{"formula": "MnFe4Co4Ni", "sg": "P4mm, tetragonal", "case": "-1.5% uniaxial strain along [110]", "xc": "PBEsol", "average transverse strain [%]": -0.319}
{"formula": "ThCr2Si2-type SrRh2As2", "case": "+1.2% uniaxial strain along [001]", "xc": "r²SCAN", "average transverse strain [%]": -0.340}